DFT results

[r2SCAN with HSE06 band edges] tetragonal ordered Mg0.5Cd0.25Zn0.25O (#121), Al(Zn) center, in the growth that favours it most (remark: further charges may be stable): defect formation energy at mid-gap = -0.95 eV
[r2SCAN+rVV10 with HSE06 band edges] monoclinic BaGeSiS4 (#11), K(Ba) center (remark: further charges may be stable): (0/-1) acceptor level above the valence band = 0.73 eV, (0/-1) acceptor level below the conduction band = 2.67 eV
[r²SCAN] orthorhombic Ce3Si3N (#63): crystallographic density Dx = 5.61 g/cm3, E_compound − E_competing phases = 137 meV/atom, E_coh = 5.26 eV/atom, N(EF) = 1.09 per eV per atom
[r²SCAN] monoclinic La4MgCo (#15): average QTAIM atomic volume of La = 32.5 Å³, average QTAIM atomic volume of Mg = 33.5 Å³, average QTAIM atomic volume of Co = 21.7 Å³
[r²SCAN] Au2GaTe3 (Cc): ΔEf = -0.2 eV/atom
[r²SCAN] rhombohedral Sr2Mg2Zn15 (#166): hyperbolic window width = 0.00 eV, average interband ε₂ between 800 and 2500 nm = 56
[r²SCAN] K3GeO3(NH2) (P-1), at 300 K: intragrain lattice thermal conductivity along a for a grain size of 100 nm = 1.4 W/m·K, lattice contribution to the thermal conductivity along b within one grain of size 100 nm = 1.5 W/m·K, lattice thermal conductivity along the c axis within a single 100 nm grain = 1.2 W/m·K
[r²SCAN] orthorhombic ordered CrTa0.5Nb0.5C2 (#74), Imma order with 62% unlike pairs (remark: not the ground state): mean density of states in a window of roughly ±0.4 eV centred on EF = 0.309 states/eV per atom, degree of spin polarisation around EF = 27.39 %, max. atomic spin moment ms = 2.398 μB, energy relative to the ordered P2/m structure = 19.30 meV/atom
[SCAN] trigonal Ge3Sn4 (#164) (remark: doubtful: it includes the strain energy of another functional's geometry): ΔEf = 0.2 eV/atom
[r2SCAN with HSE06 band edges] orthorhombic scandium(III) sulfide (#70), N(S) center, site 32h at 0.12 0.37 0.21, in the growth that favours it most: defect formation energy at mid-gap = 1.61 eV
[HSE06 + SOC] Sc4Zr3O12 (P1), holes (remark: The holes are so heavy that they may hop rather than move in bands, which the calculation assumes): 600 K Seebeck coefficient when doped to 1e+18 carriers per cubic centimeter = 775 μV K⁻¹, 600 K Seebeck coefficient when doped to 1e+19 carriers per cubic centimeter = 576 μV K⁻¹, 600 K Seebeck coefficient when doped to 1e+20 carriers per cubic centimeter = 378 μV K⁻¹, 600 K Seebeck coefficient when doped to 1e+21 carriers per cubic centimeter = 180 μV K⁻¹
[HSE06] triclinic Tl2Mn(H2P2O7)2·2H2O (#2): calculated Eg = 5.0 eV